ordered ZnIn₀.₅Al₀.₅GaO₄ (Cm, #8); MACE-MPA-0+D3(BJ) (machine-learned potential); volume of the conventional unit cell (28 atoms) 311.6 Å³
ZrPtSi (Pnma, #62); r²SCAN; volume of the conventional unit cell (Z = 4) 196.2 Å³
Cu3Mn3O8 (P43212); r2SCAN+rVV10; volume of the conventional unit cell 555.5 Å³; number of formula units Z 4
LaLu₅Ru₄Ni₂ (I4/mmm, #139); GGA-PBEsol; volume of the conventional unit cell 434.5 Å³; number of atoms in the cell 24; volume per atom 18.10 Å³